Bi2 Cl1 F5 in P2₁/m by r²SCAN+rVV10 → K_0 50 GPa